Simulation summary

CaYAsSe in R3m
functional: r2SCAN and r2SCAN+rVV10
remark: signs depend on the cell's orientation
bare electronic contribution to r$_{22}$: -1.27 pm/V
bare electronic contribution to r$_{13}$: 0.45 pm/V
bare electronic contribution to r$_{33}$: -0.09 pm/V
bare electronic contribution to r$_{51}$: 0.52 pm/V

KCeAgTe3 in P21/m
functional: r2SCAN+rVV10
E$_{hull}$: 52 meV atom⁻¹
E$_{coh}$: 3.76 eV/atom
mass per unit volume: 5.52 g/cm³
DFT+SOC formation energy: -1.101 eV/atom

Cr$_2$HfS$_4$ in C2/m, T/K = 300
functional: r²SCAN
third-order anharmonic force in classically sampled thermal configurations as a percent of the harmonic force: 20
100 × τ$_{4ph}$⁻¹/τ$_{total}$⁻¹ for heat-carrying modes: 5
percentage contribution of tunneling to thermal conductivity: 5

Ti$_6$Co$_5$Pt in Immm
functional: r2SCAN + spin-orbit coupling
spin magnetization: 0.42 T

CaGaN in P4/nmm
functional: r²SCAN
intrinsic resistivity at 300 K: 14.0 μΩ cm

CrTi$_2$O$_5$ in P$\bar{1}$
functional: r2SCAN+U
bulk modulus divided by modulus of rigidity: 2.19
longitudinal sound velocity: 8.55 km/s
shear wave velocity: 4.56 km/s
Debye velocity: 5.09 km/s
Debye temperature T$_D$: 691 K
minimum phonon thermal conductivity: 2.0 W m-1 K-1

LaNiGeSi$_2$ in I4mm
functional: r²SCAN
modulus of rigidity (G): 64.2 GPa
Young's modulus: 161 GPa
Poisson's ratio: 0.25
mass per unit volume: 6.16 g/cm³
bulk modulus B: 108 GPa
universal elastic anisotropy (A$_U$): 0.05

HfIr2Ga in I4/mmm
functional: PBEsol
E$_{form}$: -0.79 eV/atom

NbCuZnIn in Pmmm
functional: r²SCAN
modulus of rigidity (G): 70.3 GPa
Young's modulus: 179 GPa
Poisson's ratio: 0.28
mass per unit volume: 8.66 g/cm³
bulk modulus B: 134 GPa
universal elastic anisotropy (A$_U$): 0.38

CsGdFeO3 in P21/m
functional: r2SCAN+U
E$_{form}$: -2.33 eV/atom

Eu$_6$In$_2$NH in Fm$\bar{3}$m
functional: r2SCAN+rVV10
E$_{form}$: -0.73 eV/atom

γ-MoC in P$\bar{6}$m2, (0001) biaxial strain, ε$_∥$ = +2%, ε$_⊥$ = 0
functional: HSE06
remark: without LO-TO splitting
top zone-centre optical mode: 590 1/cm

IrAsS in Pca2$_1$, hole carriers
functional: r2SCAN + spin-orbit coupling
absolute Seebeck coefficient S(T = 300 K) at doping level N = 1e+18 cm⁻³: 648 uV/K
absolute Seebeck coefficient S(T = 300 K) at doping level N = 1e+19 cm⁻³: 450 uV/K
absolute Seebeck coefficient S(T = 300 K) at doping level N = 1e+20 cm⁻³: 262 uV/K
absolute Seebeck coefficient S(T = 300 K) at doping level N = 1e+21 cm⁻³: 112 uV/K

yttrium disilicate (110)/Al$_6$Ge$_5$(11$\bar{2}$0) junction
functional: r2SCAN+rVV10
work of separation (WoS): 1.02 J/m²
shortest distance across the interface: 1.84 angstrom
interface dipole potential step ΔV: -1.46 eV

Sc$_2$NiAs$_2$ in P6$_3$mc
functional: r²SCAN
average Bader volume of Sc: 10.9 Å3
average Bader volume of Ni: 14.0 Å3
average Bader volume of As: 25.9 Å3

bismuth(01$\bar{1}$2)/aluminum nitride (10$\bar{1}$0) junction
functional: r2SCAN+rVV10
shortest distance across the interface: 2.61 angstrom
interface dipole potential step ΔV: -0.266 eV